DFT results

[DFT-r2SCAN] monoclinic ScTi₅N₆ [#12], S_N (site 2 of 2), substituted fraction x = 1/24: substitution energy = 2.75 eV
[DFT-HSE06] tetragonal SrBiMn₂O₆ [#107]: theoretical E_g = 0.00 eV
[DFT-r2SCAN] rhombohedral Sr₄Pd₂Pt [#166]: N(E_F) = 0.41 per eV per atom
[r2SCAN shifted to the HSE06 gap] trigonal AgPd₂O₃ [#164]: real part of the refractive index at 589 nm with the electric field perpendicular to c = 4.97, refractive index at 589 nm for light polarized along c = 3.67